First-principles data

| Crystal | Symmetry | Method | Shear modulus (Hill average) [GPa] | Young's modulus (Hill average) [GPa] | Elastic constant C11 [GPa] | Elastic constant C12 [GPa] | Elastic constant C13 [GPa] | Elastic constant C33 [GPa] |
|---|---|---|---|---|---|---|---|---|
| TiPdSi | P4/nmm | MACE-MPA-0 (machine-learned potential) | 54.29 | 142.9 | 175.2 | 128.8 | 100.3 | 162.4 |